Simulation summary

formula & symmetry & functional & result \\
\hline
tetragonal Sc₇As₃Se & P4/nmm, #129 & r2SCAN meta-GGA & cell volume 441.5 Å³; number of formula units Z 2 \\
tetragonal TiMn₂Ga & P4/mmm, #123 & WC & conventional cell volume (4 atoms) 51.04 Å³ \\
cubic TiMnRhIr & F4̄3m, #216 & r2SCAN meta-GGA & unit cell volume (16 atoms) 230.6 Å³ \\
tetragonal NaLa & P4/nmm, #129 & r2SCAN meta-GGA & conventional cell volume 446.9 Å³; number of formula units Z 6 \\
Cu2AlGaTe4 & I-4 & DFT (PBEsol) & conventional cell volume 428.8 Å³; number of atoms in the cell 16 \\
rhombohedral TiHf₂Nb₃C₃ & R3, #146 & r2SCAN+SOC & cell volume (hexagonal axes, Z = 3) 393.3 Å³ \\
Sr3V2O8 & R-3m & WC & unit cell volume (hexagonal axes) 542.8 Å³; number of formula units Z 3 \\
monoclinic TlSr₃NiO₆ & C2/c, #15 & r2SCAN+U & unit-cell volume 611.6 Å³; number of formula units Z 4; volume per atom 13.90 Å³ \\
Hf4TiC5 & I4/m & r2SCAN meta-GGA & conventional cell volume (20 atoms) 241.2 Å³ \\
Ti2Si3 & P63/mmc & OFR2 & conventional cell volume (10 atoms) 163.7 Å³; volume per atom 16.37 Å³ \\
tetragonal HfTiTaSn & P4mm, #99 & r2SCAN+SOC & volume of the unit cell 77.50 Å³; number of formula units Z 1; volume per atom 19.38 Å³ \\
GeSi4C4Sn & P3m1 & HSE06 hybrid DFT & unit-cell volume 131.0 Å³; number of formula units Z 1; volume per atom 13.10 Å³ \\
tetragonal Be₂Zn₃SSe₄ & I4̄m2, #119 & r2SCAN meta-GGA & cell volume V 396.6 Å³; number of formula units Z 2; volume per atom 19.83 Å³ \\
MoWSeS3 & Cm & r2SCAN+D3(BJ) & cell volume V (24 atoms) 446.0 Å³ \\
orthorhombic Zn₃HgSe₄ & Pmm2, #25 & DFT (PBEsol) & unit cell volume 191.0 Å³; number of atoms in the cell 8; volume per atom 23.88 Å³ \\
trigonal NbWMo & P3m1, #156 & MS-PBEl & volume of the unit cell (Z = 1) 48.82 Å³ \\
InGa2PAs2 & I-4m2 & PET-MAD-S 1.6 (machine-learned potential) & unit cell volume (12 atoms) 284.2 Å³ \\
monoclinic Sr₂GaSiN & P2₁/m, #11 & SOGGA11 & cell volume 245.1 Å³; number of atoms in the cell 10; volume per atom 24.51 Å³ \\
Ce2SnO6 & P-3m1 & CHGNet 0.3.0+D3(BJ) (machine-learned potential) & conventional cell volume (Z = 1) 114.0 Å³ \\
orthorhombic ScB₂YN₄ & Pmm2, #25 & HSE06 hybrid DFT & volume of the conventional unit cell 82.31 Å³; number of formula units Z 1 \\
monoclinic Rb₂Ti₂O₅ & C2/m, #12 & r2SCAN+rVV10 & volume of the conventional unit cell (Z = 4) 672.1 Å³ \\
rhombohedral Nb₂CO & R3̄m, #166 & DFT (PBE) & unit cell volume (hexagonal axes) 139.1 Å³; number of formula units Z 3 \\
tetragonal Ba₂TaRuO₆ & P4/mmm, #123 & r2SCAN meta-GGA & unit cell volume 134.4 Å³; number of formula units Z 1 \\
TlRbBi2S4 & C2 & AM05 & cell volume 493.7 Å³; number of atoms in the cell 16 \\